Computed values

When Ca$_{2}$Hg$_{2}$Po (space group P-3m1) is calculated with r²SCAN, the cell volume V (Z = 3) is 445.9 Å³ and the volume per atom is 29.73 Å³.
When SrZrO3 (space group Pnma) is calculated with r²SCAN, the conventional cell volume (20 atoms) is 277.8 Å³.